Calculated properties

r²SCAN gives orthorhombic Nb12In3Si in Pmmm, No. 47 an energy above the convex hull of 55 meV atom⁻¹, a cohesive energy of the solid of 5.70 eV per atom, a total DOS at the Fermi energy of 1.36 per eV per atom, a bare Sommerfeld coefficient of 51.2 mJ/(mol K²) and a ρ_calc of 8.49 g/cc.
r²SCAN predicts that orthorhombic YSc5Ni2 in Cmcm, No. 63 has an energy above the convex hull of 93 meV atom⁻¹, a cohesive energy of the solid of 4.36 eV per atom, a total DOS at the Fermi energy of 0.95 per eV per atom, a bare Sommerfeld coefficient of 17.92 mJ/(mol K²) and a ρ_calc of 4.08 g/cc.
r²SCAN+rVV10 gives Y8GeSb5 in I-4 an energy above the convex hull of 42 meV atom⁻¹, a cohesive energy of the solid of 4.94 eV per atom, a total DOS at the Fermi energy of 0.60 per eV per atom, a bare Sommerfeld coefficient of 19.7 mJ/(mol K²), a ρ_calc of 6.07 g/cc and a ΔEf with SOC of -1.174 eV per atom.
r²SCAN gives monoclinic SrAu2In3 in C2/m, No. 12 an energy above the convex hull of 22 meV atom⁻¹, a cohesive energy of the solid of 3.19 eV per atom, a total DOS at the Fermi energy of 0.36 per eV per atom, a bare Sommerfeld coefficient of 5.04 mJ/(mol K²), a ρ_calc of 9.26 g/cc and a ΔEf with SOC of -0.556 eV per atom.
r²SCAN gives tetragonal SrPdZnGa2 in I-4m2, No. 119 an energy above the convex hull of 41 meV atom⁻¹, a cohesive energy of the solid of 3.17 eV per atom, a total DOS at the Fermi energy of 0.54 per eV per atom, a bare Sommerfeld coefficient of 6.40 mJ/(mol K²) and a ρ_calc of 6.55 g/cc.
r²SCAN+rVV10 predicts that tetragonal Ca4Pd3Bi8 in P-4m2, No. 115 has an energy above the convex hull of 58 meV atom⁻¹, a cohesive energy of the solid of 3.42 eV per atom, a total DOS at the Fermi energy of 0.53 per eV per atom, a bare Sommerfeld coefficient of 18.8 mJ/(mol K²), a ρ_calc of 8.79 g/cc and a ΔEf with SOC of -0.575 eV per atom.
r²SCAN predicts that orthorhombic Pd5CuAu6 in Cmmm, No. 65 has an energy above the convex hull of 26 meV atom⁻¹, a cohesive energy of the solid of 3.84 eV per atom, a total DOS at the Fermi energy of 0.29 per eV per atom, a bare Sommerfeld coefficient of 8.3 mJ/(mol K²), a ρ_calc of 15.35 g/cc and a ΔEf with SOC of -0.097 eV per atom.
r²SCAN+rVV10 predicts that orthorhombic Ca4AlN in Cmcm, No. 63 has an energy above the convex hull of 19 meV atom⁻¹, a cohesive energy of the solid of 3.46 eV per atom, a total DOS at the Fermi energy of 0.36 per eV per atom, a bare Sommerfeld coefficient of 5.16 mJ/(mol K²) and a ρ_calc of 2.15 g/cc.
r²SCAN gives Au2ZnGa in C2/c an energy above the convex hull of 73 meV atom⁻¹, a cohesive energy of the solid of 2.94 eV per atom, a total DOS at the Fermi energy of 0.27 per eV per atom, a bare Sommerfeld coefficient of 2.56 mJ/(mol K²), a ρ_calc of 12.47 g/cc and a ΔEf with SOC of -0.157 eV per atom.
r²SCAN predicts that monoclinic VRu in P2/m, No. 10 has an energy above the convex hull of 7 meV atom⁻¹, a cohesive energy of the solid of 5.81 eV per atom, a total DOS at the Fermi energy of 0.48 per eV per atom, a bare Sommerfeld coefficient of 2.26 mJ/(mol K²) and a ρ_calc of 9.39 g/cc.
r²SCAN gives cubic InTi4S8 in F-43m, No. 216 an energy above the convex hull of 2 meV atom⁻¹, a cohesive energy of the solid of 4.88 eV per atom, a total DOS at the Fermi energy of 0.13 per eV per atom, a bare Sommerfeld coefficient of 4.0 mJ/(mol K²) and a ρ_calc of 3.54 g/cc.
r²SCAN gives orthorhombic Zr2PdGa in Amm2, No. 38 an energy above the convex hull of 65 meV atom⁻¹, a cohesive energy of the solid of 5.22 eV per atom, a total DOS at the Fermi energy of 0.84 per eV per atom, a bare Sommerfeld coefficient of 7.92 mJ/(mol K²) and a ρ_calc of 7.79 g/cc.
r²SCAN gives AcIrAsO in P4/nmm an energy above the convex hull of 0.0 meV atom⁻¹, a cohesive energy of the solid of 6.10 eV per atom, a total DOS at the Fermi energy of 0.30 per eV per atom, a bare Sommerfeld coefficient of 2.80 mJ/(mol K²), a ρ_calc of 10.92 g/cc and a ΔEf with SOC of -1.997 eV per atom.
r²SCAN predicts that monoclinic Sr6Cr2RuO12 in C2/m, No. 12 has an energy above the convex hull of 3 meV atom⁻¹, a cohesive energy of the solid of 5.45 eV per atom, a total DOS at the Fermi energy of 0.17 per eV per atom, a bare Sommerfeld coefficient of 8.2 mJ/(mol K²) and a ρ_calc of 5.54 g/cc.
r²SCAN gives monoclinic Zr4NiCuP2 in Pm, No. 6 an energy above the convex hull of 4 meV atom⁻¹, a cohesive energy of the solid of 5.77 eV per atom, a total DOS at the Fermi energy of 0.65 per eV per atom, a bare Sommerfeld coefficient of 12.32 mJ/(mol K²) and a ρ_calc of 6.74 g/cc.
r²SCAN+rVV10 predicts that monoclinic Y3Se4 in C2/m, No. 12 has an energy above the convex hull of 58 meV atom⁻¹, a cohesive energy of the solid of 5.53 eV per atom, a total DOS at the Fermi energy of 0.33 per eV per atom, a bare Sommerfeld coefficient of 5.53 mJ/(mol K²) and a ρ_calc of 5.01 g/cc.
r²SCAN gives cubic PrCd in Pm-3m, No. 221 an energy above the convex hull of 0.0 meV atom⁻¹, a total DOS at the Fermi energy of 0.88 per eV per atom, a bare Sommerfeld coefficient of 4.16 mJ/(mol K²), a ρ_calc of 7.25 g/cc and a M_tot (excl. 4f) of 0.51 μB per formula unit.
r²SCAN predicts that tetragonal Ir2PdZn4 in I4/mmm, No. 139 has an energy above the convex hull of 25 meV atom⁻¹, a cohesive energy of the solid of 3.81 eV per atom, a total DOS at the Fermi energy of 0.18 per eV per atom, a bare Sommerfeld coefficient of 2.94 mJ/(mol K²), a ρ_calc of 11.89 g/cc and a ΔEf with SOC of -0.336 eV per atom.
r²SCAN predicts that orthorhombic Ag3RuF8 in C222, No. 21 has an energy above the convex hull of 80 meV atom⁻¹, a cohesive energy of the solid of 3.37 eV per atom, a total DOS at the Fermi energy of 0.14 per eV per atom, a bare Sommerfeld coefficient of 3.8 mJ/(mol K²) and a ρ_calc of 4.42 g/cc.
r²SCAN predicts that tetragonal Sr4CdTl3 in I4/mmm, No. 139 has an energy above the convex hull of 0.0 meV atom⁻¹, a cohesive energy of the solid of 2.29 eV per atom, a total DOS at the Fermi energy of 0.57 per eV per atom, a bare Sommerfeld coefficient of 10.80 mJ/(mol K²), a ρ_calc of 6.68 g/cc and a ΔEf with SOC of -0.521 eV per atom.
r²SCAN predicts that Ba2Ir3InSn4 in P-4m2 has an energy above the convex hull of 103 meV atom⁻¹, a cohesive energy of the solid of 4.53 eV per atom, a total DOS at the Fermi energy of 0.68 per eV per atom, a bare Sommerfeld coefficient of 16.0 mJ/(mol K²), a ρ_calc of 9.72 g/cc and a ΔEf with SOC of -0.426 eV per atom.
r²SCAN predicts that hexagonal YMg3Pd2 in P6/mmm, No. 191 has an energy above the convex hull of 71 meV atom⁻¹, a cohesive energy of the solid of 3.45 eV per atom, a total DOS at the Fermi energy of 0.51 per eV per atom, a bare Sommerfeld coefficient of 7.20 mJ/(mol K²) and a ρ_calc of 5.19 g/cc.
r²SCAN gives Mg2Ag3Ga in Cmmm an energy above the convex hull of 26 meV atom⁻¹, a cohesive energy of the solid of 2.61 eV per atom, a total DOS at the Fermi energy of 0.23 per eV per atom, a bare Sommerfeld coefficient of 3.18 mJ/(mol K²) and a ρ_calc of 7.02 g/cc.
r²SCAN gives tetragonal La2MnIr3P4 in P-4m2, No. 115 an energy above the convex hull of 4 meV atom⁻¹, a cohesive energy of the solid of 5.73 eV per atom, a total DOS at the Fermi energy of 0.28 per eV per atom, a bare Sommerfeld coefficient of 6.6 mJ/(mol K²), a ρ_calc of 9.93 g/cc and a ΔEf with SOC of -1.118 eV per atom.